Computed values

HfNiB4 (#55)
functional: r2SCAN meta-GGA
average Bader volume per Hf atom: 11.3 Å³
average Bader volume per Ni atom: 9.2 Å³
average Bader volume per B atom: 7.9 Å³

LaSeF (#62)
functional: r²SCAN+rVV10
average Bader volume per La atom: 20.6 Å³
average Bader volume per Se atom: 39.9 Å³
average Bader volume per F atom: 14.8 Å³

MgNiSn (#129)
functional: r2SCAN meta-GGA
average Bader volume per Mg atom: 6.6 Å³
average Bader volume per Ni atom: 17.0 Å³
average Bader volume per Sn atom: 31.7 Å³

NiMoO4 (#14)
functional: r²SCAN+U
average Bader volume per Ni atom: 8.9 Å³
average Bader volume per Mo atom: 10.8 Å³
average Bader volume per O atom: 14.1 Å³

C14H23NO2 (#2)
functional: r²SCAN+rVV10
average Bader volume per C atom: 7.4 Å³
average Bader volume per H atom: 6.0 Å³
average Bader volume per O atom: 16.9 Å³
average Bader volume per N atom: 11.1 Å³

KTl2VSe4 (#121)
functional: r²SCAN+rVV10
average Bader volume per K atom: 21.0 Å³
average Bader volume per Tl atom: 30.2 Å³
average Bader volume per V atom: 10.9 Å³
average Bader volume per Se atom: 35.1 Å³

C3H11N11O3 (P-1)
functional: r²SCAN+rVV10
average Bader volume per C atom: 6.4 Å³
average Bader volume per H atom: 3.9 Å³
average Bader volume per O atom: 14.7 Å³
average Bader volume per N atom: 12.4 Å³

Sc4InGeC2 (P-6m2)
functional: r2SCAN meta-GGA
average Bader volume per Sc atom: 10.8 Å³
average Bader volume per In atom: 33.6 Å³
average Bader volume per Ge atom: 28.5 Å³
average Bader volume per C atom: 17.7 Å³

Gd3CoAl3Ge2 (#189)
functional: r2SCAN meta-GGA
average Bader volume per Gd atom: 17.9 Å³
average Bader volume per Co atom: 23.0 Å³
average Bader volume per Al atom: 14.2 Å³
average Bader volume per Ge atom: 28.6 Å³

(C3H5ON2)(NO3) (#9)
functional: r²SCAN+rVV10
average Bader volume per C atom: 9.2 Å³
average Bader volume per H atom: 3.6 Å³
average Bader volume per O atom: 15.1 Å³
average Bader volume per N atom: 9.4 Å³

Ca3Au3In (#62)
functional: r2SCAN meta-GGA
average Bader volume per Ca atom: 14.5 Å³
average Bader volume per Au atom: 33.2 Å³
average Bader volume per In atom: 27.7 Å³

ZrZn5 (#191)
functional: r2SCAN meta-GGA
average Bader volume per Zr atom: 17.0 Å³
average Bader volume per Zn atom: 15.0 Å³

Hf5Co6Zn (Immm)
functional: r2SCAN meta-GGA
average Bader volume per Hf atom: 13.5 Å³
average Bader volume per Co atom: 16.6 Å³
average Bader volume per Zn atom: 14.2 Å³

PbBiCu4FeS6 (#26)
functional: r2SCAN meta-GGA
average Bader volume per Pb atom: 23.0 Å³
average Bader volume per Bi atom: 23.2 Å³
average Bader volume per Cu atom: 13.2 Å³
average Bader volume per Fe atom: 11.1 Å³
average Bader volume per S atom: 23.4 Å³

Ti5VPt2 (#115)
functional: r2SCAN meta-GGA
average Bader volume per Ti atom: 11.5 Å³
average Bader volume per V atom: 13.6 Å³
average Bader volume per Pt atom: 26.7 Å³

La4BiNS2 (#63)
functional: r²SCAN+rVV10
average Bader volume per La atom: 23.8 Å³
average Bader volume per Bi atom: 48.5 Å³
average Bader volume per N atom: 16.2 Å³
average Bader volume per S atom: 29.6 Å³